[r²SCAN+rVV10] TlThSe2Cl (space group P2_1/m, no. 11): average volume per atom = 33 Å3/atom
[DFT (r2SCAN)] Sc2CuAl (space group P4/mmm, no. 123), (110) surface plane, outermost layer Sc2CuAl, subsurface Sc2CuAl: isotropic surface stress f (tensile positive) = 1.5 N/m
[DFT (r2SCAN)] La2ScZrAs4 (space group P2/m, no. 10): average Bader charge of La = 1.59 e, average Bader charge of Sc = 1.68 e, average Bader charge of Zr = 1.78 e, average Bader charge of As = -1.66 e
[DFT (r2SCAN)] Y2RuAuGa4 (space group Amm2, no. 38): reflectance at 450 nm = 50 %, reflectance at 550 nm = 52 %, reflectance at 633 nm = 52 %, reflectance at 650 nm = 51 %
[DFT (r2SCAN)] PbMgSi2O6 (space group C2/c, no. 15): density-of-states mass of conduction electrons = 0.99 m_e, Nc at room temperature = 2.5e+19 per cm³, energy separation to the next conduction band = 1.01 eV, mh = 1.8 m_e, density-of-states mass md* for holes = 2.9 m_e, effective density of states for holes at room temperature = 1.2e+20 per cm³
[DFT (r2SCAN)] Zn on Ge(110): interface energy E_int = 0.73 J/m2
[DFT (r2SCAN)] ScHf2Rh (space group Immm): optical dielectric constant (real part, 633 nm) = -2.2, imaginary part of the dielectric constant at a wavelength of 633 nm = 21
[HSE06 with spin–orbit coupling] TiIrZnAl (space group F-43m, no. 216), positive charge carriers (holes): thermopower at 600 K for a doping level of 1e+18 cm⁻³ = 620 uV/K, thermopower at 600 K for a doping level of 1e+19 cm⁻³ = 510 uV/K, thermopower at 600 K for a doping level of 1e+20 cm⁻³ = 319 uV/K, thermopower at 600 K for a doping level of 1e+21 cm⁻³ = 165 uV/K
[DFT (r2SCAN)] YV6Sn6 (space group P6/mmm, no. 191): volume-normalized absorption cross section of a small nanosphere in water (400–700 nm) = 14 μm²/μm³, volume-normalized absorption cross section of a small nanosphere in water (700–1350 nm) = 5.7 μm²/μm³
[r²SCAN+U] Li2Ni2Mo3O12 (space group C2/c, no. 15): magnetic moment = 0.0 Bohr magnetons per atom
[DFT (r2SCAN)] Sc2Te (space group Pnma, no. 62), single silicon impurity atom (remark: it replaces Te; with a chemical potential of -2.72 eV for the replaced atom): enthalpy of solution from the pure element = -2.26 eV
[DFT (r2SCAN)] Rh8Pd (space group I4/mmm, no. 139): Rh 4d PDOS at EF (states/eV/Rh atom) = 1.42, Pd 4d PDOS at EF (states/eV/Pd atom) = 0.68
[DFT (r2SCAN)] CePt5 (space group P6/mmm, no. 191): density of states at the Fermi energy including spin-orbit interaction = 0.93 per eV per atom
[r²SCAN+rVV10 shifted to the HSE06 gap] TlCl2 (space group I4_1/a, no. 88): no(589 nm) = 2.07, refractive index for 589 nm light polarised parallel to the c-axis = 2.06
[r²SCAN+rVV10] tin(II) oxalate (space group C2/c, no. 15), -0.5% (001) biaxial strain: calculated direct band gap = 2.745 eV
[hybrid DFT (HSE06)] CsAgInBr6 (space group C2, no. 5): largest magnitude of the magnetisation integrated over one Ag-centred atomic sphere = 0.33 μ_B, largest magnitude of the magnetisation integrated over one Br-centred atomic sphere = 0.14 μ_B
[DFT (r2SCAN)] alpha-quartz silica, K_i-Hf_Si (remark: the host may rearrange around Hf_Si–K_i(-1)): E(−/+) - E_VBM = 5.48 eV
[DFT (r2SCAN)] Zr5Co (space group Cmcm): modulus of rigidity (G) = 40 GPa, E = 106 GPa
[r²SCAN+rVV10 shifted to the HSE06 gap] Lu(OH)2Br (space group Pnma): refractive index n along [100] at λ = 589 nm = 1.97, index of refraction for b-polarized light (589 nm) = 1.96, refractive index for 589 nm light polarised parallel to the c-axis = 1.89
[mBJ] SnPb3SSe2Te (space group Pmm2, no. 25): average electron effective mass = 0.19 m_e
[r²SCAN+rVV10] C2H8N10 (space group P2_1/c, no. 14): minimum H–N interatomic distance = 1.01 Å, nearest-neighbour N–N distance = 1.32 Å, minimum C–N interatomic distance = 1.33 Å
[r²SCAN with spin–orbit coupling] ZrSn3F10 (space group Cmcm): VB spin splitting = 0.00 meV, linear spin-splitting coefficient for holes = 0.00 eV Å, conduction-band spin splitting = 0.00 meV, conduction-band spin-splitting coefficient α = 0.00 eV Å
[r²SCAN+rVV10] AgIn0.375Ga0.625Se2 (space group I-42d, no. 122), disordered solid solution: average volume per atom = 26 Å3/atom
[DFT (r2SCAN)] Sc6Ge2SbS3 (space group C2/m, no. 12): DOS at EF = 0.23 per eV per atom